{"formula": "Ta-Nb compound Ta10Nb3", "sg": "P-1", "xc": "PBEsol+DMFT", "Sommerfeld constant [mJ/(mol K²)]": 44.63}
{"formula": "Ca-Pt-Ni-Ga compound CaPtNiGa2", "sg": "I-4m2", "xc": "PBEsol+DMFT", "Sommerfeld constant [mJ/(mol K²)]": 7.495}
{"formula": "ScPtNiGa", "sg": "P-6m2", "xc": "PBEsol+DMFT", "Sommerfeld constant [mJ/(mol K²)]": 7.232}
{"formula": "La2NiGe3", "sg": "Pmm2", "xc": "PBEsol+DMFT", "Sommerfeld constant [mJ/(mol K²)]": 8.820}
{"formula": "MoV2Se4Te2", "sg": "P3m1", "xc": "PBEsol+DMFT", "Sommerfeld constant [mJ/(mol K²)]": 37.575}
{"formula": "zirconium niobium selenide (ZrNbSe4)", "sg": "P2/m", "xc": "PBEsol+DMFT", "Sommerfeld constant [mJ/(mol K²)]": 7.050}
{"formula": "TiTe2 (titanium ditelluride)", "sg": "Cm", "xc": "PBEsol+DMFT", "Sommerfeld constant [mJ/(mol K²)]": 4.689}
{"formula": "vanadium selenide (V5Se4)", "sg": "I4/m", "case": "(101)-oriented surface, d_slab = 6.2 Å", "xc": "PBEsol+DMFT", "Sommerfeld constant [mJ/(mol K²)]": 29.988}